DFT results

Ru7Mo (space group P-6m2), isolated Al impurity / r2SCAN (remark: it replaces Ru) / ΔH_sol at saturation: 0.93 eV / ΔV on adding the solute: 0.7 Å³ per solute atom
Nb2C (space group Pnma), isolated Sb impurity / r2SCAN (remark: it replaces Nb) / ΔH_sol at saturation: 3.48 eV / ΔV on adding the solute: 2.1 Å³ per solute atom